Calculated properties

Crystal  Space group  Method  Result
Bi2NiAlO6 (bismuth nickel aluminum oxide)  R3, #146  r²SCAN+U  square root of the per-axis mean-square displacement (MSD) of Bi at 0 K 0.030 Å; square root of the per-axis mean-square displacement (MSD) of Ni at 0 K 0.038 Å; square root of the per-axis mean-square displacement (MSD) of Al at 0 K 0.044 Å; square root of the per-axis mean-square displacement (MSD) of O at 0 K 0.056 Å
K3Y(BO3)2  Pnnm, #58  r²SCAN  square root of the per-axis mean-square displacement (MSD) of K at 0 K 0.064 Å; square root of the per-axis mean-square displacement (MSD) of Y at 0 K 0.037 Å; square root of the per-axis mean-square displacement (MSD) of B at 0 K 0.054 Å; square root of the per-axis mean-square displacement (MSD) of O at 0 K 0.065 Å
LaMg2Pd  Cmcm  r²SCAN  square root of the per-axis mean-square displacement (MSD) of La at 0 K 0.041 Å; square root of the per-axis mean-square displacement (MSD) of Mg at 0 K 0.061 Å; square root of the per-axis mean-square displacement (MSD) of Pd at 0 K 0.044 Å
Al3CrS6 (aluminum chromium sulfide)  R3, #146  r²SCAN  square root of the per-axis mean-square displacement (MSD) of Al at 0 K 0.052 Å; square root of the per-axis mean-square displacement (MSD) of Cr at 0 K 0.041 Å; square root of the per-axis mean-square displacement (MSD) of S at 0 K 0.048 Å
AgCuPtO4 (silver copper platinum oxide)  C2/m, #12  r²SCAN  square root of the per-axis mean-square displacement (MSD) of Ag at 0 K 0.040 Å; square root of the per-axis mean-square displacement (MSD) of Cu at 0 K 0.038 Å; square root of the per-axis mean-square displacement (MSD) of Pt at 0 K 0.026 Å; square root of the per-axis mean-square displacement (MSD) of O at 0 K 0.053 Å
La3PtO7 (lanthanum platinum oxide)  Cmcm, #63  r²SCAN  square root of the per-axis mean-square displacement (MSD) of La at 0 K 0.036 Å; square root of the per-axis mean-square displacement (MSD) of Pt at 0 K 0.026 Å; square root of the per-axis mean-square displacement (MSD) of O at 0 K 0.060 Å
CaAl2Si2-type BaMg2As2  P-3m1, #164  r²SCAN+rVV10  square root of the per-axis mean-square displacement (MSD) of Ba at 0 K 0.039 Å; square root of the per-axis mean-square displacement (MSD) of Mg at 0 K 0.058 Å; square root of the per-axis mean-square displacement (MSD) of As at 0 K 0.042 Å
Cu2O3 (copper(III) oxide)  R-3c, #167  r²SCAN  square root of the per-axis mean-square displacement (MSD) of Cu at 0 K 0.035 Å; square root of the per-axis mean-square displacement (MSD) of O at 0 K 0.052 Å
CdCl2-type cobalt(II) chloride  -  r²SCAN+U+rVV10  square root of the per-axis mean-square displacement (MSD) of Co at 0 K 0.049 Å; square root of the per-axis mean-square displacement (MSD) of Cl at 0 K 0.055 Å
AgIn4AlSe8  P-42m  r²SCAN+rVV10  square root of the per-axis mean-square displacement (MSD) of Ag at 0 K 0.057 Å; square root of the per-axis mean-square displacement (MSD) of In at 0 K 0.043 Å; square root of the per-axis mean-square displacement (MSD) of Al at 0 K 0.054 Å; square root of the per-axis mean-square displacement (MSD) of Se at 0 K 0.046 Å
HgTe (mercury telluride)  F-43m, #216  r²SCAN+rVV10  square root of the per-axis mean-square displacement (MSD) of Hg at 0 K 0.051 Å; square root of the per-axis mean-square displacement (MSD) of Te at 0 K 0.044 Å
Ca3Ta2O8 (calcium tantalum oxide)  C2/c, #15  r²SCAN  square root of the per-axis mean-square displacement (MSD) of Ca at 0 K 0.048 Å; square root of the per-axis mean-square displacement (MSD) of Ta at 0 K 0.029 Å; square root of the per-axis mean-square displacement (MSD) of O at 0 K 0.059 Å
Rb2Pd3S4  Fddd  r²SCAN  square root of the per-axis mean-square displacement (MSD) of Rb at 0 K 0.059 Å; square root of the per-axis mean-square displacement (MSD) of Pd at 0 K 0.041 Å; square root of the per-axis mean-square displacement (MSD) of S at 0 K 0.054 Å
Sr2Bi2O2Te3  C2/m, #12  r²SCAN+rVV10  square root of the per-axis mean-square displacement (MSD) of Sr at 0 K 0.044 Å; square root of the per-axis mean-square displacement (MSD) of Bi at 0 K 0.036 Å; square root of the per-axis mean-square displacement (MSD) of O at 0 K 0.060 Å; square root of the per-axis mean-square displacement (MSD) of Te at 0 K 0.043 Å
TaVO4 (tantalum vanadium oxide)  P2/c, #13  r²SCAN+U  square root of the per-axis mean-square displacement (MSD) of Ta at 0 K 0.027 Å; square root of the per-axis mean-square displacement (MSD) of V at 0 K 0.037 Å; square root of the per-axis mean-square displacement (MSD) of O at 0 K 0.052 Å
Zr3TaC4 (zirconium tantalum carbide)  Cmmm, #65  r²SCAN  square root of the per-axis mean-square displacement (MSD) of Zr at 0 K 0.030 Å; square root of the per-axis mean-square displacement (MSD) of Ta at 0 K 0.027 Å; square root of the per-axis mean-square displacement (MSD) of C at 0 K 0.051 Å
BaAgScTe3 (barium silver scandium telluride)  Cmcm, #63  r²SCAN+rVV10  square root of the per-axis mean-square displacement (MSD) of Ag at 0 K 0.048 Å; square root of the per-axis mean-square displacement (MSD) of Ba at 0 K 0.043 Å; square root of the per-axis mean-square displacement (MSD) of Sc at 0 K 0.053 Å; square root of the per-axis mean-square displacement (MSD) of Te at 0 K 0.041 Å
HfGeS3  Pnma, #62  r²SCAN+rVV10  square root of the per-axis mean-square displacement (MSD) of Hf at 0 K 0.035 Å; square root of the per-axis mean-square displacement (MSD) of Ge at 0 K 0.054 Å; square root of the per-axis mean-square displacement (MSD) of S at 0 K 0.052 Å
V3S  P42/nbc  r²SCAN  square root of the per-axis mean-square displacement (MSD) of V at 0 K 0.040 Å; square root of the per-axis mean-square displacement (MSD) of S at 0 K 0.044 Å
Hf3B4  Immm  r²SCAN  square root of the per-axis mean-square displacement (MSD) of Hf at 0 K 0.025 Å; square root of the per-axis mean-square displacement (MSD) of B at 0 K 0.054 Å